Calculated properties

[DFT (r2SCAN)] Ag2GeTe3 (Imm2): unit cell volume = 376.7 Å³, number of formula units Z = 2
[rVV10] MoW2Te6 (P3m1): volume of the unit cell = 240.6 Å³, number of atoms in the cell = 9
[r2SCAN+rVV10] AuNaF2 (R-3m): unit cell volume (hexagonal axes) = 173.5 Å³, number of atoms in the cell = 12, volume per atom = 14.46 Å³
[DFT (PBE)] PtRu2 (Immm): cell volume (6 atoms) = 86.32 Å³
[DFT (PBEsol)] TaTiN (P4/nmm): unit cell volume = 74.02 Å³, number of atoms in the cell = 6, volume per atom = 12.34 Å³
[DFT (PBEsol)] BiPtRhLi (F-43m): unit cell volume (16 atoms) = 261.0 Å³
[DFT (r2SCAN)] HP-SnPtLa: cell volume V (Z = 3) = 215.2 Å³
[WC] Cd2STe (Pmc2_1): unit-cell volume = 231.7 Å³, number of formula units Z = 2, volume per atom = 28.96 Å³
[DFT (r2SCAN)] NaLi2Pt2Zn3 (R3m): cell volume (hexagonal axes) = 350.6 Å³, number of formula units Z = 3
[MACE-MPA-0 (machine-learned potential)] AlCsSeS (Ama2): unit-cell volume (16 atoms) = 591.9 Å³
[MACE-MPA-0 (machine-learned potential)] BiAu4Pd4 (C2/m): volume of the unit cell (Z = 2) = 319.8 Å³, volume per atom = 17.77 Å³
[SevenNet-0 (machine-learned potential)] In2FeO4 (Fd-3m): unit cell volume (56 atoms) = 753.3 Å³, volume per atom = 13.45 Å³
[r2SCAN+rVV10] La4SbAs2S (Imma): conventional cell volume (32 atoms) = 953.0 Å³
[DFT (PBEsol)] Cd2Zn4S3Se3 (P3m1): unit cell volume = 269.9 Å³, number of atoms in the cell = 12, volume per atom = 22.49 Å³
[GAM] HfTiGeSi3 (C2): unit cell volume = 170.0 Å³, number of formula units Z = 2
[revTPSS] cubic PbTiO3 (Pm-3m): cell volume V = 61.62 Å³, number of formula units Z = 1, volume per atom = 12.32 Å³
[r2SCAN+D3(BJ)-ATM] YPdAl (Pnma): unit cell volume (12 atoms) = 235.2 Å³
[DFT (PBE)] SnGe4C (P3m1): unit-cell volume (Z = 1) = 135.5 Å³, volume per atom = 22.58 Å³
[DFT (PBE)] ZnIn6SnN8 (P3m1): unit cell volume = 247.2 Å³, number of atoms in the cell = 16
[r2SCAN+rVV10] Nd2O2(SO4) (C2/c): unit cell volume (36 atoms) = 463.0 Å³
[DFT (r2SCAN)] Al3Mn3Ge (P4/nmm): volume of the unit cell = 203.6 Å³, number of formula units Z = 2
[r2SCAN+D3] chalcopyrite zinc germanium arsenide (I-42d): conventional cell volume (Z = 4) = 354.7 Å³
[DFT (r2SCAN)] Pd6Ge2Sb (P-62m): volume of the conventional unit cell = 142.9 Å³, number of atoms in the cell = 9
[rigid-ion Morse (force field)] ScAlO3 (P4/mbm): unit-cell volume = 98.55 Å³, number of atoms in the cell = 10
[PET-OMat-S (machine-learned potential)] InCuPt2 (Fm-3m): volume of the unit cell = 255.1 Å³, number of formula units Z = 4
[DFT (r2SCAN)] Al3Ag (P-6m2): unit cell volume = 65.27 Å³, number of formula units Z = 1
[DFT-LDA] MnNaKH6 (P4_2/mmc): volume of the conventional unit cell (18 atoms) = 215.4 Å³, volume per atom = 11.96 Å³
[DFT (PBE)] AlTa5Ge2 (I4/mcm): unit cell volume = 539.5 Å³, number of formula units Z = 4
[r2SCAN+U+rVV10] V2O3F (Imma): cell volume V (24 atoms) = 249.1 Å³
[MACE-MPA-0 (machine-learned potential)] PdCo4Pt (P3m1): unit cell volume (Z = 1) = 76.74 Å³, volume per atom = 12.79 Å³
[DFT (r2SCAN)] Fe3MnN4 (I-42m): unit cell volume (16 atoms) = 173.9 Å³, volume per atom = 10.87 Å³
[DFT (r2SCAN)] NbLa2O4 (Cm): cell volume = 2392 Å³, number of formula units Z = 22, volume per atom = 15.53 Å³